With HSE06 + spin-orbit coupling, we obtain for Cu2CdSnTe3S in Cm an intrinsic electron or hole concentration at room temperature of 3.4e+13 cm⁻³, an intrinsic electron or hole concentration at 600 K of 4.9e+16 cm⁻³ and an intrinsic electron or hole concentration at 900 K of 8.1e+17 cm⁻³. Calculations on ordered In$_{1.5}$Ga$_{0.5}$O$_{3}$ in Cmc2$_{1}$ with r2SCAN + spin-orbit coupling (remark: The undoped crystal's own electrons and holes change the coefficient by 10 μV/K or more up to 10¹⁸ per cm³ at 900 K, and the second set's often at heavier doping and lower temperature too. Those values hang on the gap, and on giving electrons and holes the same relaxation time. r2SCAN usually makes a gap too narrow. HSE06 gives these bands a gap of 2.24 eV) yield an intrinsic electron or hole concentration at 900 K of 2.3e+16 cm⁻³.